Computed values

Q: What does r2SCAN+rVV10 give for Fm-3m Pt(111) on C2/c Al2Ge2O7(11-1) (remark: this method failed a lab check: work of separation)?
A: The interfacial work of separation is 0.879 J m-2.

Q: What does DFT-r2SCAN give for NpCuPO (P4/nmm, tetragonal)?
A: The Vzz(O) is -0.78 ×10²¹ V/m², the asymmetry parameter of the electric field gradient at O is 0.17, the absolute value of the nuclear quadrupole coupling constant of oxygen is 0.486 MHz and the frequency of the uppermost O NQR line is 0.145 MHz.

Task: estimate the r2SCANh result for GdCuHg7Zn7Se8S8 (Cm, monoclinic).
Answer: mass density 6.33 g/cm³ and signed distance to the hull of all other phases (positive above) 109 meV per atom

Task: estimate the DFT-r2SCAN result for Co5Si3 (Cmmm, orthorhombic).
Answer: magnetic moment per atom 0.00 μB per atom

Task: estimate the DFT-r2SCAN result for Cu2HgSiSe3S (Cm, monoclinic).
Answer: mean Bader charge on copper atoms 0.46 e, mean Bader charge on mercury atoms 0.47 e, mean Bader charge on silicon atoms 2.22 e, mean Bader charge on selenium atoms -0.84 e and mean Bader charge on sulfur atoms -1.08 e

Task: estimate the DFT-PBEsol result for Zr2NiSi2 (Immm, orthorhombic).
Answer: lowest zone-center optical phonon frequency (negative if imaginary) 145.3 cm^-1

Task: estimate the DFT-r2SCAN result for Ca2Rh4Ga3Ge (P-4m2, tetragonal).
Answer: first-neighbor distance r(Rh–Ga) 2.46 angstrom, first-neighbor distance r(Rh–Ge) 2.46 angstrom and first-neighbor distance r(Ca–Rh) 3.15 angstrom

Q: What does r2SCAN with HSE06 band edges give for C on N's site in wurtzite GaN (P63mc)?
A: The (−/0) CTL above the VBM is 0.97 eV and the (−/0) CTL below the CBM is 2.23 eV.
Experimentally, GaN (P63mc) has a defect level below the conduction band of 3.28 eV (for C, acceptor, C on N site related, n-type GaN, DLOS). Experimentally, GaN (wurtzite, P63mc) has a defect level above the valence band of 0.89 eV (for C, acceptor, on N site).

Task: estimate the DFT-HSE06 result for Cs2ThIBr5 (I4mm, tetragonal).
Answer: calculated direct gap Eg^dir 4.62 eV, calculated band gap including spin-orbit coupling 4.32 eV and calculated SOC-corrected minimum direct gap 4.32 eV

Q: What does r2SCAN + SOC give for mobile electrons in PdS2 (palladium disulfide) (C2/m, monoclinic) (remark: The undoped crystal's own electrons and holes change the coefficient by 10 μV/K or more up to 10¹⁹ per cm³ at 300 K, up to 10²⁰ at 600 K and up to 10²⁰ at 900 K, and the second set's often at heavier doping and lower temperature too. Those values hang on the gap, and on giving electrons and holes the same relaxation time. r2SCAN usually makes a gap too narrow. HSE06 gives these bands a gap of 0.84 eV)?
A: The Seebeck coefficient (1e+18 cm⁻³ doping, 300 K) is -213 uV/K, the Seebeck coefficient (1e+19 cm⁻³ doping, 300 K) is -318 uV/K, the Seebeck coefficient (1e+20 cm⁻³ doping, 300 K) is -170 uV/K and the Seebeck coefficient (1e+21 cm⁻³ doping, 300 K) is -61 uV/K.

Task: estimate the r2SCAN+U result for the (001) surface of Ba2W3O10 (C2/m) (ending in Ba over Ba and O, from the bulk band edges).
Answer: VBM depth below vacuum 2.44 eV

Q: What does r2SCAN+rVV10 give for a film of Im-3m Li(111) on P63/mmc Cd(0001)?
A: The interfacial work of separation is 1.28 J m-2, the minimum interfacial distance is 2.71 angstrom and the work function of Li minus that of Cd is -0.939 eV.

Task: estimate the r2SCAN+rVV10 result for Tl3Np3TiS8 (R-3m, rhombohedral).
Answer: first-neighbor distance r(Ti–S) 2.51 angstrom, first-neighbor distance r(Np–S) 2.75 angstrom and first-neighbor distance r(Tl–S) 3.17 angstrom

Task: estimate the MS2 result for W8Al3C (P422) (remark: doubtful: it includes the strain energy of another functional's geometry).
Answer: ΔH_mix relative to W2Al (I4/mcm) and W2C (I4/mcm) 61.77 meV per atom

Task: estimate the DFT-PBEsol result for ZrMo2O8 (zirconium molybdate) (C2/c, monoclinic) ([001] axis strained uniaxially by -1.5%) (remark: without LO-TO splitting).
Answer: ω_max(Γ) 1002 cm^-1

Q: What does DFT-HSE06 give for Al7N2P4As (R3m, rhombohedral)?
A: The calculated band gap Eg is 0.45 eV.